formula, space group, system, functional, remark, result
Mg3Rh13, Amm2, -, r²SCAN, -, magnetic moment 0.28 μ_B/atom
CMo2, P-3m1, -, PBEsol, -, cell volume per atom 12.3 A^3/atom
C7H11ClN2OS, C2, -, r2SCAN+rVV10, -, magnitude of e²qQ/h at the S site 39.5 MHz; position of the highest-frequency peak in the sulfur NQR spectrum 21.9 MHz; V_zz at the Cl nucleus 2.05 ×10²¹ V/m²; Cl-site field-gradient asymmetry parameter 0.15; magnitude of e²qQ/h at the Cl site 4.05 MHz; position of the highest-frequency peak in the chlorine NQR spectrum 2.03 MHz
NiMnTi2O6, R3, -, r2SCAN+U and HSE06, -, "ω_LO,max 773 cm^-1"
Cu3OF5, P2_1, -, r²SCAN, -, E_form -1.54 eV/atom
K2PbZrTe4, P2/m, "lutetium incorporated on the zirconium sublattice (Lu(Zr)), on 1 of 4 sublattice sites", HSE06, -, theoretical widest DOS gap near the Fermi level E_F 1.007 eV; theoretical energy of the lowest unoccupied state relative to the highest occupied state 0.000 eV
Sr2MgPt4Ga3, P-4m2, "neutral platinum on the magnesium site (Pt(Mg)), 40-atom supercell", rMS-RPBEl, -, N(E) within ~0.4 eV of E_F 0.439 states/eV per atom
a-SrTiO3, -, "nitrogen incorporated on the oxygen site (N(O)), averaged over sites", HSE06, this method failed its lab check; a learned potential made the glass, effective Hubbard U in charge state 0 -0.58 eV
In3Sn4, I4/mmm, -, r²SCAN, -, ħω_p 9.07 eV; rms electron group velocity at E_F 13.6 ×10⁵ m/s; interconnect figure of merit ρλ 8.61 ×10⁻¹⁶ Ω m²; lowest plasma frequency ω_p 8.45 eV; largest intraband plasma frequency 9.36 eV; ρλ product along the best axis 7.93 ×10⁻¹⁶ Ω m²
Rb4CaNp3O12, Im-3m, -, r2SCAN+U, -, E_above_hull 0.0 meV/atom; mass density 6.66 g cm⁻³
HfSiTe4, Cmc2_1, -, r2SCAN+rVV10, -, effective mass of electrons in the layer plane 0.41 mₑ; electron density-of-states effective mass 0.87 mₑ; N_c at 300 K 2.1e+19 cm^-3; energy separation between the two lowest conduction bands 0.00 eV; hole effective mass m_p* 0.55 mₑ; hole eff. mass (in-plane) 0.55 mₑ
HoAuO3, P2_1/m, -, r²SCAN, -, distance between the nearest gold and oxygen atoms 1.99 Å; distance between the nearest holmium and oxygen atoms 2.29 Å
LaHICl, P6_3mc, at a temperature of 300 K, r2SCAN+rVV10, -, median mean free path (MFP) of heat-conducting phonons 39 nm; median phonon group velocity (heat-carrying modes) 2.0 km s⁻¹; median lifetime of heat-carrying phonons 16 ps
fluorite-type GeO2, -, -, SevenNet-l3i5 (machine-learned potential), -, energy per atom referenced to the C2/m structure 572.4 meV/atom
TiMnSi2, Pbam, "(010) surface, ending in 2 Ti over 2 Si", r²SCAN, -, work function φ 3.56 eV
Mg5Te4S, I-4m2, -, an optimally tuned hybrid (PBE-based), -, tuned fraction of short-range exact exchange 45.0 %; quadratic spread of the Wannier function used to tune the functional 2.75 Å²
MgGa4Al, C2/m, -, r²SCAN, -, density of states at the Fermi level 0.34 per eV per atom
AgPtScO4, Imma, -, r²SCAN, -, number of 2p electrons per oxygen atom in filled states 4.9; barycentre of the filled part of the O 2p band referenced to the valence band edge E_v -3.96 eV
GdCdSbO, P4/nmm, -, r²SCAN, -, magnitude of m_s(Gd) with SOC 6.84 μ_B
In2B5Sb7, R3m, -, r²SCAN, -, E_form 0.31 eV/atom
Cu2O, Pn-3m, holes, HSE06 + SOC, -, peak thermoelectric power factor per relaxation time at 300 K 12 ×10¹⁰ W/(m K² s); peak thermoelectric power factor per relaxation time at 600 K 37 ×10¹⁰ W/(m K² s); peak thermoelectric power factor per relaxation time at 900 K 59 ×10¹⁰ W/(m K² s)
MgNi5Ga2, I4/mmm, -, r²SCAN, -, reflectance at 450 nm 47 %; reflectance at 550 nm 54 %; reflectance at 633 nm 57 %; reflectance at 650 nm 58 %
GdAg2In, Fm-3m, -, r²SCAN, -, average QTAIM atomic volume of Gd 17.7 Å^3; average QTAIM atomic volume of Ag 22.5 Å^3; average QTAIM atomic volume of In 22.9 Å^3
AgGe4Te5, I4/mmm, -, r²SCAN, -, E_form -0.01 eV/atom
YMg11Pd, C2/m, -, r²SCAN, -, number of electrons outside the atoms per formula unit 4.09
C11H13NO, P21, -, r2SCAN+rVV10, -, average QTAIM atomic volume of C 9.7 Å^3; average QTAIM atomic volume of H 6.6 Å^3; average QTAIM atomic volume of O 17.8 Å^3; average QTAIM atomic volume of N 10.6 Å^3
FrScO2, P6_3/mmc, -, PBEsol, -, bulk modulus B_0 101 GPa
Rh4Zn3Ga, I4/mmm, -, r²SCAN, "metallic, and in good metals electrons carry most of the heat", Pugh ratio (K/G) 2.20; longitudinal wave velocity 5.54 km s⁻¹; transverse sound velocity 2.95 km s⁻¹; average elastic wave velocity v_m 3.29 km s⁻¹; Debye temperature T_D 413 K; minimum lattice thermal conductivity 1.1 W/m-K
NaPr(SeO4)2, P-1, "magnesium incorporated on the praseodymium sublattice (Mg(Pr)), reservoirs: phases into which the host would decompose", r2SCAN with HSE06 band edges, -, E_form at the VBM (q = +1) 2.52 eV; E_form at the VBM (q = 0) 3.60 eV; E_form at the VBM (q = -1) 4.31 eV
MgHfPt4Si2, Amm2, -, r²SCAN, -, absorption cross section per unit volume of a small sphere in water from 400 to 700 nm 12 μm²/μm³; absorption cross section per unit volume of a small sphere in water from 700 to 1350 nm 4.6 μm²/μm³
Mo5Ge3, P6_3/mcm, structure from r2SCAN relaxation, RPA, -, E_form -0.06 eV/atom
Ba2Mg4Sn3Ge, P-4m2, -, r²SCAN, -, imaginary part of the interband dielectric function at 3 eV 19; imaginary part of the interband dielectric function at 5 eV 4.9